Calculated properties

| crystal | symmetry | functional | result |
|---|---|---|---|
| TaI$_{4}$ | P-1 | r2SCAN+rVV10 | electrons per atom (filled shells, Ta 5d) 3.8; band centre from the valence band top (filled shells, Ta 5d) -3.00 eV; electrons per atom (filled shells, I 5p) 5.1; band centre from the valence band top (filled shells, I 5p) -2.60 eV |
| SnTe2 | I-42d | r2SCAN+rVV10 | electrons per atom (filled shells, Sn 5s) 1.4; band centre from the valence band top (filled shells, Sn 5s) -8.09 eV; electrons per atom (filled shells, Sn 5p) 2.3; electrons per atom (filled shells, Te 5s) 1.8; band centre from the valence band top (filled shells, Te 5s) -10.83 eV; electrons per atom (filled shells, Te 5p) 4.3 |
| Pt$_{3}$Ag$_{2}$ | Cm | r²SCAN | electrons per atom (filled shells, Pt 5d) 9.0; band centre from the Fermi level (filled shells, Pt 5d) -2.87 eV; electrons per atom (filled shells, Ag 4d) 9.8; band centre from the Fermi level (filled shells, Ag 4d) -4.43 eV |
| LaRuCu | Imma | r²SCAN | electrons per atom (filled shells, Cu 3d) 9.7; band centre from the Fermi level (filled shells, Cu 3d) -3.29 eV |
| C$_{11}$H$_{11}$N$_{5}$O$_{7}$ | Cc | r2SCAN+rVV10 | electrons per atom (filled shells, C 2p) 2.6; band centre from the valence band top (filled shells, C 2p) -5.20 eV; electrons per atom (filled shells, H 1s) 0.6; band centre from the valence band top (filled shells, H 1s) -5.83 eV; electrons per atom (filled shells, O 2p) 4.4; band centre from the valence band top (filled shells, O 2p) -3.59 eV |
| Ag$_{2}$GeTeO$_{6}$ | R3 | r²SCAN | electrons per atom (filled shells, Ag 4d) 9.9; band centre from the valence band top (filled shells, Ag 4d) -1.49 eV; electrons per atom (filled shells, Ge 4s) 0.6; band centre from the valence band top (filled shells, Ge 4s) -8.54 eV; electrons per atom (filled shells, Ge 4p) 0.9; band centre from the valence band top (filled shells, Ge 4p) -5.54 eV |
| marshite (CuI) | - | r2SCAN+rVV10 | electrons per atom (filled shells, Cu 3d) 9.9; band centre from the valence band top (filled shells, Cu 3d) -1.86 eV; electrons per atom (filled shells, I 5p) 5.4; band centre from the valence band top (filled shells, I 5p) -4.14 eV |
| MoCrNi$_{2}$ | I4/mmm | r²SCAN | electrons per atom (filled shells, Mo 4d) 5.4; band centre from the Fermi level (filled shells, Mo 4d) -3.05 eV; electrons per atom (filled shells, Cr 3d) 5.1; band centre from the Fermi level (filled shells, Cr 3d) -2.19 eV; electrons per atom (filled shells, Ni 3d) 8.8; band centre from the Fermi level (filled shells, Ni 3d) -2.32 eV |
| C$_{11}$H$_{12}$N$_{2}$O$_{4}$S | P-1 | r2SCAN+rVV10 | electrons per atom (filled shells, N 2p) 3.6; band centre from the valence band top (filled shells, N 2p) -4.24 eV; electrons per atom (filled shells, S 3p) 1.4; band centre from the valence band top (filled shells, S 3p) -7.56 eV |
| LaZn2Al3 | C2/m | r²SCAN | electrons per atom (filled shells, La 5d) 2.5; band centre from the Fermi level (filled shells, La 5d) -2.15 eV; electrons per atom (filled shells, La 4f) 0.2; band centre from the Fermi level (filled shells, La 4f) -1.47 eV; electrons per atom (filled shells, Zn 3d) 9.9; band centre from the Fermi level (filled shells, Zn 3d) -7.88 eV |
| K4Pa3UN8 | R-3m | r²SCAN | electrons per atom (filled shells, K 3p) 6.0; band centre from the valence band top (filled shells, K 3p) -15.05 eV; electrons per atom (filled shells, Pa 6d) 1.9; band centre from the valence band top (filled shells, Pa 6d) -3.30 eV; electrons per atom (filled shells, Pa 5f) 1.5; band centre from the valence band top (filled shells, Pa 5f) -2.12 eV |
| BaAg$_{2}$TiF$_{8}$ | P2/m | r²SCAN | electrons per atom (filled shells, F 2p) 5.6; band centre from the valence band top (filled shells, F 2p) -4.17 eV |